Simulation summary

Crystal & Space group & Method & Remark & Total magnetic moment per formula unit [μB] \\
\hline
HfFeP & No. 62 & PBE & - & 0.00 \\
germanium(II) sulfide (GeS) & No. 164 & r2SCAN+D4 & - & 0.00 \\
Li2MnSnO4 & No. 7 & r2SCAN & - & 0.00 \\
ZrNb2Os & P42/mmc & LDA & - & 0.00 \\
KRhF6 & R-3 & r2SCAN+SOC & other calculations of this phase find no net moment & 1.98 \\
Cu2SiTe3 & No. 9 & r2SCAN & - & 0.00 \\
Ba2ZnPb & No. 225 & r2SCAN+rVV10 & - & 0.00 \\
Cs3Nb4S8 & No. 174 & r2SCAN & - & 0.00 \\